orthorhombic As3 Bi1 Ga4 [#38] by r²SCAN+rVV10 → thermal pressure at 300 K (a) 1.2 MPa/K, thermal pressure at 300 K (b) 1.3 MPa/K, thermal pressure at 300 K (c) 1.3 MPa/K